Computed values

DFT (r2SCAN) gives triclinic KNpS2O8 (010) (P-1) (O-terminated, with O and K beneath) a surface energy of 0.25 J/m2.